Calculated properties

WO3 (P4/nmm) | AM05 | unit-cell volume 111.3 Å³ | number of formula units Z 2